First-principles data

Within r2SCAN meta-GGA, ScCoNi2Ga4 (space group R-3m) is found to have a magnetic moment of 1.33 μB/formula unit.
Y4Pd3Sb8 (space group P-42m) was studied in DFT (PBE), where its magnetic moment equals 0.00 μB/formula unit.
Within r2SCAN meta-GGA, CdZnSeS (space group P3m1, no. 156) is found to have a magnetic moment of 0.00 μB/formula unit.
Within r2SCAN meta-GGA, Sr8Ti7SiO24 (space group Pm-3m, no. 221) is found to have a magnetic moment of 0.00 μB/formula unit.
Within r2SCAN meta-GGA, Rb4Zn6Ga4SiBi12 (space group I-43m, no. 217) is found to have a magnetic moment of 0.00 μB/formula unit.
Within DFT (PBEsol), Mn2PtNi (space group P4/mmm) (remark: not the ground state) is found to have a magnetic moment of 8.09 μB/formula unit.
Within r2SCAN meta-GGA, tungsten trioxide (WO3) (space group P6_3, no. 173) is found to have a magnetic moment of 0.00 μB/formula unit.
Within r2SCAN meta-GGA, Mo31Rh5Al4 (space group P4/mmm, no. 123) is found to have a magnetic moment of 0.00 μB/formula unit.
MgBeTe2 (space group I-42d, no. 122) was studied in HSEsol, where its magnetic moment equals 0.00 μB/formula unit.
Within r2SCAN meta-GGA, Ca2Ir2PtSi (space group C2/m) is found to have a magnetic moment of 0.00 μB/formula unit.
Within r2SCAN meta-GGA, Ni3TlBiS2 (space group R-3m, no. 166) (remark: the magnetic order is undecided) is found to have a magnetic moment of 0.31 μB/formula unit.
Within r2SCAN meta-GGA, Ca8Ta16O31 (space group Pm) is found to have a magnetic moment of 0.00 μB/formula unit.
Within r2SCAN+U+rVV10, iron oxybromide (FeOBr) (space group Pca2_1, no. 29) is found to have a magnetic moment of 0.00 μB/formula unit.
Ruddlesden-Popper Ca3Ti2O7 was studied in r2SCAN meta-GGA, where its magnetic moment equals 0.00 μB/formula unit.
CrMnPt6 (space group P4/mmm) was studied in r2SCAN-L (remark: other calculations of this phase find no net moment), where its magnetic moment equals 7.24 μB/formula unit.
Within r2SCAN meta-GGA, Pd3SnPo (space group P-6m2, no. 187) is found to have a magnetic moment of 0.00 μB/formula unit.
nickel orthosilicate spinel was studied in MVS (remark: other calculations of this phase find no net moment), where its magnetic moment equals 4.00 μB/formula unit.
Within DFT (PBE), TiW (space group P4/mmm, no. 123) (remark: doubtful) is found to have a magnetic moment of 0.33 μB/formula unit.
TlTiTe2 (space group P-3m1, no. 164) was studied in r2SCAN meta-GGA (remark: the magnetic order is undecided), where its magnetic moment equals 0.83 μB/formula unit.
Within optB88-vdW+SOC, Hf2TaVS4Se4 (space group C2/m, no. 12) (remark: another spin order may be lower) is found to have a magnetic moment of 1.90 μB/formula unit.
Within r2SCAN+rVV10, 2H-LiNbS2 (space group P63/mmc) is found to have a magnetic moment of 0.00 μB/formula unit.
Within rVV10, C15 ZrV2 (space group Fd-3m, no. 227) is found to have a magnetic moment of 0.00 μB/formula unit.
Within DFT (PBE), C15 NbCr2 (space group Fd-3m, no. 227) is found to have a magnetic moment of 0.00 μB/formula unit.
Within r2SCAN meta-GGA, NaCoSnO4 (space group P-6) is found to have a magnetic moment of 0.00 μB/formula unit.